First-principles data

Q: What does DFT (PBEsol) give for CoNi2Zn [R-3m]?
A: The volume of the conventional unit cell (hexagonal axes) is 131.3 Å³ and the number of atoms in the cell is 12.

Task: estimate the vdW-DF3-opt2 result for Mo4Bi3YN12 [C2, monoclinic].
Answer: volume of the conventional unit cell (40 atoms) 623.2 Å³

Task: estimate the DFT (PBEsol) result for xenotime YPO4 [I41/amd].
Answer: volume of the conventional unit cell (24 atoms) 284.6 Å³

Task: estimate the r2SCAN+D4 result for Sr2LiO6I [R-3, rhombohedral].
Answer: volume of the conventional unit cell (hexagonal axes) 368.9 Å³, number of formula units Z 3 and volume per atom 12.29 Å³

Task: estimate the DFT (PBEsol) result for MgCa3 [Pm-3m, cubic].
Answer: volume of the conventional unit cell 141.0 Å³, number of atoms in the cell 4 and volume per atom 35.26 Å³

Q: What does HISS give for ScBaSe2 [R-3m, rhombohedral]?
A: The volume of the conventional unit cell (hexagonal axes, 12 atoms) is 316.9 Å³ and the volume per atom is 26.41 Å³.

Task: estimate the B3LYP result for WOCl4 [I4, tetragonal] (remark: it relaxed far from the starting structure).
Answer: volume of the conventional unit cell (Z = 2) 565.8 Å³

Q: What does DFT (PBE) give for AlBNP [P3m1, trigonal]?
A: The volume of the conventional unit cell is 46.49 Å³, the number of atoms in the cell is 4 and the volume per atom is 11.62 Å³.

Q: What does DFT (r2SCAN) give for Mg5Ag [P-6m2]?
A: The volume of the conventional unit cell (6 atoms) is 126.8 Å³.

Task: estimate the DFT (r2SCAN) result for Pt7Ca12 [Im-3, cubic].
Answer: volume of the conventional unit cell 1024 Å³ and number of formula units Z 2

Task: estimate the DFT (r2SCAN) result for InCuAg2S4 [I-4, tetragonal].
Answer: volume of the conventional unit cell (16 atoms) 352.0 Å³

Task: estimate the DFT (r2SCAN) result for Sn4PtPdCa2 [Amm2, orthorhombic].
Answer: volume of the conventional unit cell 371.0 Å³ and number of formula units Z 2

Q: What does PET-OMAD-S (machine-learned potential) give for VTa2C3 [P-3m1, trigonal]?
A: The volume of the conventional unit cell (6 atoms) is 61.36 Å³ and the volume per atom is 10.23 Å³.

Task: estimate the PET-OMAD-S (machine-learned potential) result for A15 Ta3Si.
Answer: volume of the conventional unit cell (Z = 2) 130.2 Å³ and volume per atom 16.28 Å³

Q: What does DFT (PBE) give for TlCuC2O6 [R-3, rhombohedral]?
A: The volume of the conventional unit cell (hexagonal axes) is 350.2 Å³ and the number of atoms in the cell is 30.

Task: estimate the DFT (r2SCAN) result for NbNiCo4 [F-43m].
Answer: volume of the conventional unit cell 287.9 Å³ and number of formula units Z 4

Q: What does PW91 give for AlCu [P63/mmc]?
A: The volume of the conventional unit cell is 62.27 Å³ and the number of formula units Z is 2.

Q: What does PET-OMAD-S (machine-learned potential) give for TlInCuCl2Br2 [Cmcm]?
A: The volume of the conventional unit cell is 709.1 Å³, the number of formula units Z is 4 and the volume per atom is 25.32 Å³.

Q: What does DFT (PBE) give for In2Cu [Fm-3m]?
A: The volume of the conventional unit cell is 262.8 Å³ and the number of atoms in the cell is 12.

Q: What does DFT (r2SCAN) give for Au3PdSm [Cm, monoclinic]?
A: The volume of the conventional unit cell (10 atoms) is 191.9 Å³ and the volume per atom is 19.19 Å³.

Task: estimate the DFT (PBEsol) result for Al4Cu5Co [C2/m, monoclinic].
Answer: volume of the conventional unit cell (20 atoms) 262.4 Å³ and volume per atom 13.12 Å³

Q: What does SevenNet-0 (machine-learned potential) give for In4LaSr2Ba [I4/mmm, tetragonal]?
A: The volume of the conventional unit cell (Z = 4) is 1097 Å³ and the volume per atom is 34.29 Å³.

Task: estimate the DFT (r2SCAN) result for AlGa4Mn [I4/mcm, tetragonal].
Answer: volume of the conventional unit cell (24 atoms) 397.9 Å³ and volume per atom 16.58 Å³

Task: estimate the DFT (r2SCAN) result for AlW2Ti2C3 [R-3m, rhombohedral].
Answer: volume of the conventional unit cell (hexagonal axes, 48 atoms) 556.3 Å³